Formula & Space group & Theory & Lowest optical phonon frequency at Γ from r2SCAN+U (negative if imaginary) [cm^-1] & r2SCAN+U wavenumber of the highest optical mode at Γ excluding the non-analytical term [cm^-1] & r2SCAN+U frequency of the lowest cell-doubling zone-boundary phonon (imaginary modes listed as negative) [cm^-1] & Frequency of the most unstable phonon mode from r²SCAN+U (negative, or 0 if all modes are stable) [cm^-1] & Phonon ω$_{max}$ (r2SCAN+U) [cm^-1] & Mean phonon wavenumber at the r²SCAN+U level [cm^-1] \\
\hline
trichromium tetroxide & I4$_1$/amd & harmonic phonons (r2SCAN+U, with PBEsol+U's Born charges) & 99 & 653 & 73 & 0 & 664 & 389 \\